Computed values

MgZrPtAg (F-43m)
functional: DFT-HSE06
computed band gap Eg: 0.00 eV

CsRb2PaO4 (C2/m)
functional: DFT-r2SCAN
bulk modulus: 36 GPa

MnCoCuGe2 (Pmma, No. 51)
functional: DFT-PBEsol
modulus of rigidity (G): 88 GPa
Young's modulus: 223 GPa

Co4NiPtGa6 (I4/mmm, No. 139), at 15 GPa
functional: DFT-r2SCAN
length of lattice vector a: 3.807 angstrom
unit-cell edge length c: 18.88 angstrom
density ρ: 11.02 g cm⁻³
⟨dNN⟩: 2.439 angstrom
shortest Ga–X distance (X in the first shell): 2.410 angstrom
largest Ga–ligand distance in the first coordination shell: 2.978 angstrom

Li2HfP2 (P-4m2, No. 115), temperature: 300
functional: Boltzmann equation in r²SCAN+rVV10
average lattice thermal conductivity at room temperature (r2SCAN+rVV10): 6.77 W/(m·K)
lowest principal lattice thermal conductivity at room temperature from the phonon Boltzmann equation with r2SCAN force constants: 4.89 W/(m·K)
max/min LTC anisotropy at room temperature (DFT-r2SCAN + BTE): 1.58
mean ratio of phonon line width to phonon frequency at room temperature (DFT-BTE, r2SCAN): 2.12 %
proportion of κL due to wave-like phonon tunnelling at room temperature (Boltzmann equation, r2SCAN): 2.17 %

Cs3RuBr7 (P4/mbm), 99Ru Mössbauer spectrum
functional: r²SCAN+rVV10
Ru Mössbauer isomer shift with respect to ruthenium metal: -0.47 mm/s
Ru quadrupole coupling constant: 1.67 mm/s
principal component of the electric field gradient at the ruthenium site: 21.6 ×10²¹ V/m²
ηQ(Ru): 0.07

K2OsBr6 (I4/mmm)
functional: r²SCAN+rVV10 shifted to the HSE06 gap
computed onset energy in excess of the band gap Eg: 1.15 eV
E_onset (direct absorption, α = 10/μm): 2.56 eV
linear absorption coefficient (direct transitions, 589 nm): 0.46 per μm
ideal solar cell efficiency for a 0.5 μm thick absorber with direct absorption only: 8.6 %

Zr6Ga2C (P21/c)
functional: DFT-r2SCAN
C 2p orbital occupancy per atom: 3.3
centroid of the occupied C 2p PDOS (EF = 0): -3.18 eV

LaCr(PO4)2 (P-3, No. 147)
functional: r²SCAN+SOC
m_orb(Cr) for M ∥ c: -0.026 μB
orbital moment μL of Cr for spins parallel to the a axis: -0.027 μB

Hf2Rh5As (Pbam)
functional: DFT-r2SCAN
E_f: -0.91 eV atom⁻¹

Tl2HgPaI6 (R3, No. 146)
functional: r²SCAN+rVV10
conduction-band effective mass: 19.00 m₀

ZnAlAsSe (R3m)
functional: DFT-r2SCAN
hydrogenic donor binding energy: 20.7 meV
hydrogenic donor radius: 34.9 angstrom
static relative permittivity εr screening a point charge: 10.0

chalcopyrite silver indium ditelluride, at 3 GPa
functional: HSE12
computed Eg (direct): 1.409 eV
expt.: AgInTe2 (I-42d) at ambient pressure: smallest direct gap 1.12 eV (300 K, absorption)

(XeF2)(IF5) (I4/m, No. 87)
functional: r²SCAN+rVV10
E_hull: 0.0 meV/atom
atomisation energy per atom: 2.26 eV atom⁻¹
density ρ: 4.38 g cm⁻³
formation energy per atom including spin-orbit coupling: -1.403 eV atom⁻¹
expt.: density 4.05 g/cm³ (single crystal, X-ray density, X-ray diffraction)

PtNi2 (C2/m, No. 12), palladium-on-nickel substitution (Pd_Ni) (next to 8 Ni and 4 Pt), 1 in 24
functional: DFT-HSE06
density of states N(E) averaged over approximately EF ± 0.4 eV: 0.355 states/eV per atom
electron spin polarization in an energy window around EF: -39.52 %
net spin magnetisation per cell: 27.86 μB
largest local magnetic moment (spin contribution): 1.249 μB

(100)-oriented Mn2CoGe surface (Imm2, No. 44)
functional: DFT-r2SCAN
work function: 3.89 eV

Sn2(BF4)F3 (Pnma, No. 62)
functional: r²SCAN+rVV10 and r²SCAN
position of the strongest infrared absorption band: 1059 1/cm
highest infrared intensity among the vibrational modes: 770 km/mol
total intensity of the IR-active modes: 4346 km/mol
highest polar LO phonon frequency: 1106 1/cm

Ba2TiSe3S (Immm, No. 71)
functional: HSE06+SOC
intrinsic Seebeck coefficient at room temperature with DOS scattering: -410 uV/K
intrinsic Seebeck coefficient at 600 K with DOS scattering: -338 uV/K
intrinsic Seebeck coefficient at 900 K with DOS scattering: -257 uV/K

Ni2AuCu (P4mm, No. 99)
functional: PBEsol+DMFT
max. long-lived d moment (PM state): 0.358 μB
largest instantaneous d-electron local moment: 1.022 μB

Ca2RhNiZn (Imm2, No. 44), at 3 GPa
functional: r²SCAN+rVV10
volume: 18.5 Å^3/atom

La3Zn3Al2 (Cmcm, No. 63)
functional: DFT-r2SCAN
interband contribution to ε2 at 3 eV: 10
interband contribution to ε2 at 5 eV: 7.3

ordered Hf0.5Zr0.5O2 (P21/c, No. 14), temperature: 300, mass of: Hf, mass: 91.2
functional: Boltzmann equation in r²SCAN, with Hf's mass set to 91.2
share of κ_lat due to interband phonon tunnelling at room temperature (r2SCAN, Boltzmann equation, mass substitution on one element): 3.71 %
4-phonon to total scattering rate ratio τ_4ph⁻¹/τ_tot⁻¹ for heat-carrying modes with one element's mass rescaled (phonon BTE, r2SCAN, 300 K): 5.7 %
phonon mean free path at 50% cumulative lattice thermal conductivity at room temperature (BTE, r2SCAN, one element's mass changed): 29.6 nm
lattice thermal conductivity along the a axis at room temperature from the Boltzmann transport equation in r2SCAN with the atomic mass of one element changed: 17.04 W/(m·K)
r2SCAN lattice thermal conductivity κ_lat in the b direction at room temperature from the Boltzmann transport equation with one element's mass altered: 15.17 W/(m·K)
phonon thermal conductivity in the c direction at room temperature from the BTE with r2SCAN force constants and one element assigned a different mass: 17.65 W/(m·K)

Tb6PuO12 (R-3)
functional: DFT-HSE06
remark: 4f levels left out
computed smallest direct band-gap energy Eg,dir: 2.72 eV

Sr2IrNbO6 (P21/m, No. 11)
functional: DFT-r2SCAN
modulus of rigidity (G): 67.1 GPa
Young's modulus: 180 GPa
Poisson coefficient: 0.34
density ρ: 7.30 g cm⁻³
inverse volume compressibility: 185 GPa
Ranganathan–Ostoja-Starzewski anisotropy index: 1.6

P4/nmm ThOS(001) on Fd-3m Si(100), fit 3
functional: r²SCAN+rVV10
shortest nearest-neighbour distance across the interface: 2.26 angstrom

P42/mnm RuIn3(101) on Pm-3m Ca3BiN(110)
functional: r²SCAN+rVV10
work per unit area to separate the interface into two free surfaces: 1.53 J/m²
shortest nearest-neighbour distance across the interface: 2.23 angstrom
dipole-induced potential shift at the interface: 2.57 eV

Rb2TlRhBr6 (Fm-3m, No. 225)
functional: DFT-HSE06
computed smallest direct band-gap energy Eg,dir: 1.97 eV
computed Eg (with SOC): 1.77 eV
computed SOC-corrected minimum direct gap: 1.77 eV

C6H8FNO2 (P41)
functional: r²SCAN+rVV10
principal component of the electric field gradient at the nitrogen site: -8.00 ×10²¹ V/m²
ηQ(N): 0.55
absolute value of eQV_zz/h at the nitrogen nucleus: 3.95 MHz
N NQR frequency ν_NQR (highest line): 3.51 MHz
principal component of the electric field gradient at the fluorine site: 27.2 ×10²¹ V/m²
ηQ(F): 0.04

AlTa7N8 (Fm-3m), (311) surface, ending in 2 N (out of 3 N) over AlTa (out of AlTa3) and 3 N
functional: DFT-r2SCAN
work function: 4.05 eV

Ta6WRh (Pm-3)
functional: DFT-r2SCAN
computed Eg (with SOC): 0.00 eV

La6Al2CO (Fm-3m)
functional: DFT-r2SCAN
remark: metallic, and in good metals electrons carry most of the heat
ratio of bulk to shear moduli (K/G): 1.55
compressional wave velocity: 4.63 km s⁻¹
sound velocity vT (shear mode): 2.73 km s⁻¹
mean acoustic wave velocity: 3.02 km s⁻¹
Debye characteristic temperature: 300 K
κph,min: 0.62 W/(m·K)

a-S-Se-Sb-As (26 at.% Se, 22 at.% Sb and 20 at.% As, balance S)
functional: r²SCAN+rVV10
remark: a learned potential made the glass
density ρ: 4.292 g cm⁻³
Young's modulus: 18.380 GPa
average number of nearest neighbors per atom: 2.477
average bond length: 2.473 angstrom
ΔEf: -0.125 eV atom⁻¹